compound, symmetry, method, ΔEf [eV atom⁻¹], experiment
rock-salt CeS, -, BLYP, -2.09, "formation enthalpy -459.4 kJ/mol, or -2.381 eV/atom (298 K)"
CTeO₅, "P1̄, #2", r2SCAN+rVV10, -1.13, -